| compound | space group | functional | remark | energy of mixing from InGeTe and InPbTe in the R-3m structure [meV/atom] |
|---|---|---|---|---|
| In4Pb3GeTe4 | Cm | HSE | doubtful: it includes the strain energy of another functional's geometry | -0.340 |